ZrHf3N2 (Pm)
functional: r²SCAN
calculated density: 11.69 g/cm3
formation energy with respect to competing phases: 5 meV/atom
cohesive energy: 7.13 eV/atom
electronic DOS g(EF): 0.40 per eV per atom

terbium(III) hydride (TbH3) (Pmmn)
functional: r²SCAN
calculated density: 7.53 g/cm3
formation energy with respect to competing phases: 53 meV/atom
experiment: TbH3 (hexagonal, P-3c1): density 6.81 g/cm³

a-Al–Sr–Hf–O (18.4 at.% Al, 13.5 at.% Sr, 9 at.% Hf and 59.1 at.% O)
functional: r²SCAN+rVV10
remark: a learned potential made the glass
mass density (ρ): 5.01 g/cm3

a-GaGeSe (atomic ratio Ga:Ge:Se = 30:39:31)
functional: r²SCAN+rVV10
remark: a learned potential made the glass
mass density (ρ): 5.06 g/cm3

C6O3N6 (P21)
functional: r²SCAN+D4
calculated density: 1.75 g/cm3
formation energy with respect to competing phases: 742 meV/atom

Al2IrMg (P4_2/mnm)
functional: HSE06
calculated density: 6.30 g/cm3
formation energy with respect to competing phases: 18 meV/atom

In9S10 (P-3m1)
functional: r²SCAN
calculated density: 4.58 g/cm3
formation energy with respect to competing phases: 23 meV/atom
cohesive energy: 3.38 eV/atom
electronic DOS g(EF): 0.05 per eV per atom

Re2S2TeSe (Imm2)
functional: r²SCAN
calculated density: 8.751 g/cm3
avg. NN distance rNN: 2.454 angstrom
a: 6.933 angstrom
b: 7.148 angstrom
c-axis length: 9.849 angstrom
mean separation ⟨d⟩ between tellurium and its 3 closest neighbors: 2.790 angstrom

ZnLa7 (Fm-3m)
functional: r²SCAN
calculated density: 6.524 g/cm3
avg. NN distance rNN: 3.601 angstrom
a: 10.19 angstrom
mean Zn-site bond distance (CN = 12): 3.601 angstrom

Cr2V12SiGe (Fm-3)
functional: r²SCAN
calculated density: 6.553 g/cm3
avg. NN distance rNN: 2.372 angstrom
a: 9.387 angstrom
mean Cr-site bond distance (CN = 12): 2.611 angstrom

AlIn2As3 (Cc)
functional: r²SCAN
calculated density: 5.05 g/cm3
formation energy with respect to competing phases: 5 meV/atom
cohesive energy: 3.30 eV/atom

IrTiMnO6 (P4_2nm)
functional: r²SCAN+U
calculated density: 7.08 g/cm3
formation energy with respect to competing phases: 39 meV/atom

ZrTe5 (Cmcm)
functional: rev-vdW-DF2
calculated density: 6.02 g/cm3
formation energy with respect to competing phases: -6 meV/atom
electronic DOS g(EF): 0.06 per eV per atom
experiment: density 6.102 g/cm³ (X-ray lattice constants)

AgNCO (Cm)
functional: r²SCAN+D3(BJ)
calculated density: 4.495 g/cm3
avg. NN distance rNN: 1.442 angstrom
a: 6.319 angstrom
b: 12.63 angstrom
c-axis length: 5.553 angstrom
angle β between the conventional lattice vectors a and c: 92.18 degrees

a-GeSbTeS (atomic ratio Ge:Sb:Te:S = 35:24:29:12)
functional: r²SCAN+rVV10
remark: a learned potential made the glass
mass density (ρ): 5.334 g/cm3
modulus of elasticity in tension: 29.299 GPa
average atomic coordination: 2.997
average bond length: 2.662 angstrom
formation energy per atom (E_form): 0.024 eV/atom

a-In–Si–W–O (26.4 at.% In, 5.1 at.% Si, 4.7 at.% W and 63.8 at.% O)
functional: r²SCAN+rVV10
remark: a learned potential made the glass
mass density (ρ): 6.383 g/cm3
modulus of elasticity in tension: 97.0 GPa
average cation coordination number: 5.41
average bond length: 2.066 angstrom
formation energy per atom (E_form): -2.05 eV/atom